Computed values

orthorhombic As3Sb (Pmmn) was studied in r2SCAN, where its electrons per atom (filled shells, Sb 5s) equals 1.8, its band centre from the Fermi level (filled shells, Sb 5s) equals -9.40 eV, its electrons per atom (filled shells, Sb 5p) equals 2.9, its band centre from the Fermi level (filled shells, Sb 5p) equals -3.88 eV, its electrons per atom (filled shells, As 4s) equals 1.8 and its band centre from the Fermi level (filled shells, As 4s) equals -11.06 eV.